DFT results

| compound | space group | method | remark | result |
|---|---|---|---|---|
| SnVO4 | I41md | DFT (r2SCAN) | - | unit cell volume 262.8 Å³; number of formula units Z 4 |
| NiAs-type aluminum phosphide | - | DFT (r2SCAN) | - | unit cell volume 63.95 Å³; number of formula units Z 2 |
| TaVSe2 | R-3m | SevenNet-l3i5 (machine-learned potential) | doubtful: it relaxed to a cell whose proportions differ from the given one's by over 8% | unit cell volume (hexagonal axes, Z = 3) 200.2 Å³ |
| hexagonal SrFe₅OsO₁₁ | P6₃mc | r2SCAN+U | - | unit cell volume 401.0 Å³; number of atoms in the cell 36; volume per atom 11.14 Å³ |
| tetragonal PtZn₃ | I4/mmm | OFR2 | - | unit cell volume (8 atoms) 110.1 Å³ |
| monoclinic Ca₄Al₅O₁₀(AsO₄) | Cm | DFT (r2SCAN) | - | unit cell volume 613.9 Å³; number of atoms in the cell 48; volume per atom 12.79 Å³ |
| cubic Nb₆MnMg | Pm3̄ | DFT-PBEsol | - | unit cell volume 133.9 Å³; number of atoms in the cell 8 |
| rhombohedral Sc₃C₂ | R3̄m | SevenNet-0 (machine-learned potential) | - | unit cell volume (hexagonal axes, 15 atoms) 243.8 Å³; volume per atom 16.25 Å³ |
| monoclinic Si₇Ge₂C₂Sn₃ | Cm | DFT-PBE | - | unit cell volume (28 atoms) 568.5 Å³ |
| cubic La₄SbAs₃ | Pm3̄m | AM05 | - | unit cell volume 240.6 Å³; number of atoms in the cell 8 |
| monoclinic RbLiMgSe₂ | C2/m | r2SCAN+rVV10 | - | unit cell volume (20 atoms) 525.2 Å³ |
| cubic Pd₂HfIn | Fm3̄m | B3LYP | - | unit cell volume 293.3 Å³; number of formula units Z 4 |